Within r2SCAN, rhombohedral Sc2Se2Te [No. 166] is found to have a unit cell volume (hexagonal axes) of 410.2 Å³ and a number of formula units Z of 3. rhombohedral B6MgTa2 [No. 166] was studied in r2SCAN, where its unit cell volume (hexagonal axes, 27 atoms) equals 244.9 Å³. trigonal AgCu2Ni3 [No. 156] was studied in MACE-MPA-0 (machine-learned potential), where its unit cell volume (6 atoms) equals 75.14 Å³. Ba4Mn4(P2NO6)(P2O7)3 [P1] was studied in r²SCAN+U, where its unit cell volume (44 atoms) equals 583.0 Å³ and its volume per atom equals 13.25 Å³.